Computed values

r2SCAN+rVV10 run on PtSnS4 (P2/m), T = 300 K finished: cubic anharmonicity of the forces at classical thermal amplitudes as a percentage of the harmonic term = 14, % of heat-carrying phonon scattering from 4ph processes = 4, wave-like tunneling share of κL in percent = 0.00
HSE06 with spin–orbit coupling run on cubic CdO2 (Pa-3), electrons finished: Seebeck coefficient S at T = 900 K and doping concentration 1e+18 cm⁻³ = -791 uV/K, Seebeck coefficient S at T = 900 K and doping concentration 1e+19 cm⁻³ = -593 uV/K, Seebeck coefficient S at T = 900 K and doping concentration 1e+20 cm⁻³ = -394 uV/K, Seebeck coefficient S at T = 900 K and doping concentration 1e+21 cm⁻³ = -190 uV/K